DFT results

monoclinic Ho1 La2 S6 Tl3 [C2/m, no. 12] / r²SCAN+rVV10 / cell volume 664.1 Å³ / number of formula units Z 2
trigonal Cs4 F12 Pt1 Ru1 [P-3m1, no. 164] / GGA-PBE / unit cell volume (18 atoms) 365.5 Å³
tetragonal Pd3 Pt1 Y4 [P4/mmm, no. 123] / MACE-MPA-0 (machine-learned potential) / volume of the conventional unit cell (8 atoms) 173.8 Å³
K2B4O7 [P-1] / B3LYP / unit cell volume (52 atoms) 645.3 Å³
FeSb3(PO4)6 [R3] / r²SCAN+U / unit cell volume (hexagonal axes, Z = 3) 1336 Å³
monoclinic C3 La2 W2 [C2/m, no. 12] / r²SCAN / unit cell volume 231.0 Å³ / number of formula units Z 2
trigonal B3 N3 Te1 Zn1 [P-3, no. 147] / r²SCAN / cell volume V 239.4 Å³ / number of atoms in the cell 16
rhombohedral Cu1 Sc1 Te2 [R-3m, no. 166] / PET-OMAD-S (machine-learned potential) / unit cell volume (hexagonal axes, 12 atoms) 278.4 Å³ / volume per atom 23.20 Å³
orthorhombic Ba1 Nb2 O6 [Pmma, no. 51] / r²SCAN / unit cell volume (Z = 2) 253.8 Å³
tetragonal Al1 Cu2 Ni1 [P4/mmm, no. 123] / r²SCAN / unit cell volume 46.48 Å³ / number of formula units Z 1
orthorhombic As2 Ge1 O5 [Pnma, no. 62] / r²SCAN+rVV10 / unit cell volume (32 atoms) 399.4 Å³
rhombohedral Ag7 F12 Rh1 [R-3, no. 148] / r²SCAN / cell volume V (hexagonal axes) 892.2 Å³ / number of atoms in the cell 60
TaNbIr4Al6 [I4/mmm] / HSE / cell volume 344.8 Å³ / number of formula units Z 2
NbIrP [P-62m] / LDA / conventional cell volume 126.1 Å³ / number of atoms in the cell 9
orthorhombic Hf1 V1 W1 [Imma, no. 74] / r²SCAN / unit cell volume (12 atoms) 205.1 Å³
tetragonal As1 Se1 Th1 [P4/nmm, no. 129] / r²SCAN / conventional cell volume 146.6 Å³ / number of formula units Z 2 / volume per atom 24.43 Å³
TaNbMoP3 [P3m1] / GGA-PBEsol / unit-cell volume (6 atoms) 90.22 Å³
AuGa15Bi8P8 [C2] / r²SCAN+rVV10 / unit cell volume 1602 Å³ / number of atoms in the cell 64
cubic Ba2 O6 Ti1 Zr1 [Fm-3m, no. 225] / GGA-PBE / unit-cell volume 564.1 Å³ / number of formula units Z 4
hexagonal Fe4 Sc1 Ta1 [P63mc, no. 186] / GGA-PBE / conventional cell volume (12 atoms) 163.8 Å³ / volume per atom 13.65 Å³
orthorhombic Hf1 Mg3 Pt4 [Pmma, no. 51] / r²SCAN / cell volume V (Z = 2) 259.8 Å³
monoclinic Al1 O4 Rb5 [P21/c, no. 14] / r²SCAN / unit cell volume 873.6 Å³ / number of formula units Z 4 / volume per atom 21.84 Å³
Zr32BC24N7 [P4/mmm] / r²SCAN / cell volume V 825.6 Å³ / number of atoms in the cell 64 / volume per atom 12.90 Å³
monoclinic Cd1 Ge1 Rb2 Te6 Zn2 [C2/c, no. 15] / r²SCAN / volume of the unit cell (96 atoms) 3479 Å³
rhombohedral Al2 Hf1 Mg1 O6 [R3, no. 146] / HSE / unit cell volume (hexagonal axes) 290.7 Å³ / number of atoms in the cell 30
ZrCoPd2 [P3m1] / r²SCAN / volume of the conventional unit cell 1086 Å³ / number of atoms in the cell 72
ZrPd6Zn [P4/mmm] / r²SCAN / unit cell volume (Z = 1) 122.3 Å³
monoclinic Cd1 O2 Sr2 Te2 Zn1 [Cm, no. 8] / r²SCAN / cell volume 400.1 Å³ / number of formula units Z 2 / volume per atom 25.01 Å³
monoclinic Fe1 Ga1 Mn4 [C2/m, no. 12] / PET-OMat-S (machine-learned potential) / cell volume (Z = 2) 143.7 Å³
monoclinic C6H6CdN8O4 [C2/c, no. 15] / r²SCAN+rVV10 / unit cell volume 1056 Å³ / number of atoms in the cell 100
rhombohedral Ca2 Ni3 O8 [R-3m, no. 166] / r²SCAN+U+rVV10 / cell volume (hexagonal axes) 431.3 Å³ / number of formula units Z 3
trigonal Co1 Cu2 Ni2 [P-3m1, no. 164] / EAM (force field) / unit cell volume (5 atoms) 56.97 Å³